## Ba6Se3TeS2 (space group C2/m, #12)
PET-OMAD-S (machine-learned potential) results
lowest zone-centre optic mode frequency (negative when imaginary): 43.64 1/cm

## ordered GaAs0.5Sb0.5 (space group R-3m, #166)
DFT-PBEsol results
DOS within ~0.4 eV of E_F: 0.460 states/eV per atom

## CoRuSn4 (space group I422)
DFT-r2SCAN results
remark: metallic, and in good metals electrons carry most of the heat
bulk/shear modulus ratio: 1.73
speed of sound (longitudinal): 4.66 km s⁻¹
sound velocity v_T (shear mode): 2.67 km s⁻¹
mean acoustic wave velocity: 2.96 km s⁻¹
Debye temperature T_D: 330 K
minimum lattice thermal conductivity: 0.78 W m⁻¹ K⁻¹

## Hf5Ga (space group Cmmm)
DFT-r2SCAN results
Hf–Ga nearest-neighbor distance: 3.06 Å
Hf–Hf nearest-neighbor distance: 3.06 Å

## InSiP3 (space group Pnma, #62)
r2SCAN+SOC results
remark: The undoped crystal's own electrons and holes change the coefficient by 10 μV/K or more up to 10¹⁸ per cm³ at 300 K, up to 10¹⁹ at 600 K and up to 10²⁰ at 900 K, and the second set's often at heavier doping and lower temperature too. Those values, of which some even have their sign reversed, hang on the gap, and on giving electrons and holes the same relaxation time. r2SCAN usually makes a gap too narrow. HSE06 gives these bands a gap of 0.50 eV
σ_a/τ (undoped, 300 K): 0.088 ×10¹⁸ per Ω m s
σ_a/τ (undoped, 600 K): 1.3 ×10¹⁸ per Ω m s
σ_a/τ (undoped, 900 K): 3.9 ×10¹⁸ per Ω m s
intrinsic b-axis conductivity per unit relaxation time (σ_b/τ) at T = 300 K: 0.044 ×10¹⁸ per Ω m s
intrinsic b-axis conductivity per unit relaxation time (σ_b/τ) at T = 600 K: 0.61 ×10¹⁸ per Ω m s
intrinsic b-axis conductivity per unit relaxation time (σ_b/τ) at T = 900 K: 1.9 ×10¹⁸ per Ω m s

## Sc2Cu2Al2InSn (space group Cmmm, #65), biaxially strained by +2.25% in the (100) plane, cell otherwise fixed
mBEEF results
DOS within ~0.2 eV of E_F: 0.439 states/eV per atom

## IrAsP (space group P21/c, #14)
DFT-r2SCAN results
calculated E_gap: 0.9 eV

## CaSbO3 (space group P21/c, #14)
DFT-HSE06 results
calculated E_gap: 2.5 eV

## GeCu2O4 (space group C2/c), -1.2% uniaxial strain along [100]
MACE-MPA-0+D3(BJ) (machine-learned potential) results
lowest zone-centre optic mode frequency (negative when imaginary): 95.86 1/cm

## Mg2RhIn3 (space group P63/mmc)
DFT-r2SCAN results
DOS(E_F): 0.37 per eV per atom

## La3Rh2Pd2Ge4 (space group Immm, #71)
DFT-r2SCAN results
interband imaginary permittivity ε″ at 3 eV: 12
interband imaginary permittivity ε″ at 5 eV: 8.0

## SrYAl3O7 (space group Cmm2, #35)
DFT-r2SCAN results
remark: signs depend on the cell's orientation
piezoelectric strain coefficient d15: -8.7 pC/N
piezoelectric strain coefficient d24: 20.1 pC/N
piezoelectric strain coefficient d31: -0.1 pC/N
piezoelectric strain coefficient d32: 0.9 pC/N
piezoelectric strain coefficient d33: 1.4 pC/N

## Rb3Ba2UO6 (space group C2/m, #12)
r2SCAN+U results
calculated E_gap: 2.3 eV

## Y4BBr6 (space group Pbam)
r2SCAN+rVV10 results
bare plasma frequency ω_pl: 1.49 eV
RMS Fermi velocity: 3.10 ×10⁵ m/s
product of resistivity and mean free path: 70.2 ×10⁻¹⁶ Ω m²
minimum unscreened plasma frequency: 0.48 eV
highest plasma frequency ω_p in any direction: 2.49 eV
resistivity–mean free path product along the best axis: 26.3 ×10⁻¹⁶ Ω m²

## SrLa2Bi9 (space group P4/mmm, #123)
r2SCAN+rVV10 results
spectral extent of optical hyperbolicity: 0.00 eV
average imaginary part of the interband relative permittivity (800–2500 nm): 42

## Ca3IrO6 (space group P21/c, #14), T = 300 K
DFT-r2SCAN results
κ_lat: 3.1 W m⁻¹ K⁻¹
lattice thermal conductivity κ_pure of isotopically pure material: 3.1 W m⁻¹ K⁻¹
lattice thermal conductivity at a grain size of 100 nm: 2.4 W m⁻¹ K⁻¹
lattice contribution to the thermal diffusivity: 1.2 mm²/s
isochoric volumetric heat capacity: 2.57 MJ/(m³ K)
heat-capacity-weighted anharmonic phonon linewidth as a percentage of frequency: 3.3

## ordered Cd0.5Mg0.5S0.5Se0.5 (space group P-4m2, #115)
DFT-PBEsol results
lowest zone-centre optic mode frequency (negative when imaginary): 42.93 1/cm
mean electronic dielectric constant ε_∞: 5.532
long-wavelength refractive index n_∞ averaged over polarisation directions: 2.352
extraordinary minus ordinary refractive index: -0.024

## K2NiF4-type Ca2SiO4(1 0 0) surface, t_film = 8.9 Å
DFT-r2SCAN results
calculated smallest direct gap: 3.713 eV

## Sr2InGeSe5 (space group Cmc21, #36)
r2SCAN+rVV10 results
shear modulus G: 22.1 GPa
Young's modulus: 56.9 GPa
Poisson's ratio ν: 0.29
ρ_calc: 5.29 g cm⁻³
bulk modulus: 42.6 GPa
A^U: 1.0

## AlB2-type YB2 (space group P6/mmm)
DFT-r2SCAN results
C11: 369 GPa
C12: 51.5 GPa
C13: 77.1 GPa
C33: 358 GPa
C44: 167 GPa

## NiV3O8 (space group P1), at 300 K
r2SCAN+U results
cubic-to-harmonic force ratio in percent at classical thermal displacements: 15
percentage contribution of four-phonon processes to the scattering of heat-carrying phonons: 7
off-diagonal contribution to lattice thermal conductivity in percent: 12

## TlBiF4 (space group R-3m)
DFT-PBEsol results
Debye temperature derived from elastic moduli: 209.0 K

## FrGdMo2O8 (space group P2/c)
r2SCAN+U results
2p orbital population per O atom (occupied states): 4.8
DOS-weighted average of E − E_VBM over occupied O 2p states: -1.97 eV

## SiAsTe3 (space group R-3)
DFT-HSE06 results
net magnetic moment μ: 0.0 μB/atom